We ran derived from diffusion Monte Carlo on cohesion (with LDA's fixed nodes) and from the RPA on formation and cohesion (on r²SCAN's orbitals) on AlLiTe2 (I-42d, tetragonal) and found that its RPA underestimate of E_coh is 0.23 eV atom⁻¹.